We ran r2SCAN on ScPtSi₃ (scandium platinum silicide) in P2/m, #10 and found that its volume of the conventional unit cell is 168.5 Å³ and its number of formula units Z is 2.
We ran EAM (force field) on Fe2Co3Ni2 in R3m and found that its volume of the conventional unit cell (hexagonal axes, Z = 3) is 234.6 Å³ and its volume per atom is 11.17 Å³.